Calculated properties

We ran r²SCAN on CaFe2O4 (space group #63) and found that its cell volume (Z = 4) is 297.1 Å³.
We ran PET-OMAD-S+D3(BJ) (machine-learned potential) on PbSi5C6 (space group #157) and found that its volume of the unit cell (Z = 1) is 134.0 Å³.
When PbSi3C2Ge2 (space group #6) is calculated with GGA-PBE, the unit cell volume is 136.1 Å³, the number of atoms in the cell is 8 and the volume per atom is 17.01 Å³.
We ran PBE+U on maricite-type AgMnVO4 and found that its volume of the conventional unit cell (28 atoms) is 366.8 Å³ and its volume per atom is 13.10 Å³.
We ran r2SCAN+rVV10 on RbAu3S2 (space group #164) and found that its conventional cell volume (Z = 1) is 158.4 Å³ and its volume per atom is 26.40 Å³.
When Hf3V3Nb2Co4 (space group #139) is calculated with GGA-PBEsol, the unit cell volume is 351.2 Å³ and the number of formula units Z is 2.
We ran r2SCAN+rVV10 on Ba2SnTe4 (space group P21/c) and found that its cell volume V is 1094 Å³ and its number of atoms in the cell is 28.
We ran r²SCAN on Cs2Li2ZrSe4 (space group C222) and found that its cell volume is 582.6 Å³ and its number of atoms in the cell is 18.
When Cu4AlGa2BS8 (space group C2) is calculated with r²SCAN, the unit-cell volume (32 atoms) is 555.0 Å³.
We ran r2SCAN+rVV10 on ErAsSe (space group P4/nmm) and found that its unit cell volume (6 atoms) is 127.7 Å³.
When CrHf15O32 (space group #8) is calculated with r²SCAN, the volume of the unit cell is 944.6 Å³, the number of formula units Z is 2 and the volume per atom is 9.840 Å³.
When TaNbVW (space group F-43m) is calculated with HSE, the unit cell volume (16 atoms) is 257.3 Å³.